crystal  symmetry  theory  formation energy [eV per atom]  experiment
Ge2HfTiO6  #38  DFT (PBEsol)  -2.39  -
Pd-In compound PdIn4  #229  r2SCAN meta-GGA  -0.19  -
BiCuOS (bismuth copper oxysulfide)  #129  HSE06 hybrid DFT  -0.70  -
CsLi3Cd2Se4 (cesium lithium cadmium selenide)  #44  r2SCAN meta-GGA  -1.17  -
Li3MnFe4O8 (lithium manganese iron oxide)  #1  r2SCAN meta-GGA  -1.80  -
HfSiSe  P4/nmm  DFT (PBEsol)  -1.08  -
Li-Cu-Ga compound LiCu3Ga2  #164  r2SCAN meta-GGA  -0.17  -
Sc-Mg-Ni-Al compound Sc2Mg3Ni4Al7  #8  r2SCAN meta-GGA  -0.48  -
BaAgSeF  #67  HSE06 hybrid DFT  -2.18  -
Sc-Mn-Rh compound ScMnRh2  #225  r²SCAN+rVV10  -0.77  -
VMnAs (vanadium manganese arsenide)  #189  DFT-LDA  -0.34  -
BaMo3As3 (barium molybdenum arsenide)  #176  r²SCAN+rVV10  -0.56  -
A15 trimolybdenum silicide  #223  r2SCAN meta-GGA  -0.33  formation enthalpy = -116.4 kJ/mol (cubic)
Ba2AgF7  C2/m  r²SCAN+rVV10  -3.04  -
RbMn2SbO  #107  r2SCAN meta-GGA  -0.84  -
Hf2TiSb (hafnium titanium antimonide)  #121  r2SCAN meta-GGA  -0.37  -
BiSn7F32 (bismuth tin fluoride)  #123  optB86b-vdW  -2.40  -
Ba2Ge2TeO9  #23  r2SCAN meta-GGA  -2.05  -
Tl6Si2O7  #148  r2SCAN meta-GGA  -1.66  -
Li2SrSiTe4  #121  r²SCAN+rVV10  -0.99  -
TaNb2CN2  #156  PET-MAD-S 1.6 (machine-learned potential)  -1.08  -
RbV2Br7 (rubidium vanadium bromide)  #141  r²SCAN+U+rVV10  -1.21  -
Na3Pb2Cl7 (sodium lead chloride)  #8  DFT (PBEsol)  -1.52  -
GaAl2P2N  #8  PET-OMat-S (machine-learned potential)  -0.61  -
NbNSe  Pmmn  r2SCAN meta-GGA  -0.96  -
Na2OH6F6  #14  r²SCAN+rVV10  -1.96  -
YCl (yttrium monochloride)  #194  r2SCAN meta-GGA  -1.53  -
RbN3 (rubidium azide)  #123  r²SCAN+rVV10  -0.22  RbN3 (I4/mcm): formation enthalpy = -0.42 kJ/mol (298 K)
Y-Pt-Tl compound Y2PtTl  #123  r2SCAN meta-GGA  -0.88  -
NdCo4B4 (neodymium cobalt boride)  #86  r²SCAN+rVV10  -0.40  -
SiS2 (silicon disulfide)  #62  HSEsol  -0.69  SiS2 (Ibam): formation enthalpy = -250.6 kJ/mol (298 K)
NaCu3Se2 (sodium copper selenide)  #129  HSE06 hybrid DFT  -0.48  -